Calculated properties

Within HSE06 + SOC, electrons as charge carriers in rubidium mercury palladium bromide (Rb2Hg2PdBr8) [C2/m, monoclinic] is found to have a thermopower S with 1e+18 carriers/cm³ at 900 K of -720 uV/K, a thermopower S with 1e+19 carriers/cm³ at 900 K of -521 uV/K, a thermopower S with 1e+20 carriers/cm³ at 900 K of -322 uV/K and a thermopower S with 1e+21 carriers/cm³ at 900 K of -114 uV/K.

schafarzikite-type NiSb2O4(210) surface (top layer 2 O (out of Ni2Sb2O4), then Sb (out of SbO2), Sb (out of SbO2), O, O (out of SbO2), Ni2SbO2 (out of Ni2Sb2O4) and SbO2, from the bulk band edges) was studied in r²SCAN+U, where its E_vac − E_CBM equals 4.17 eV.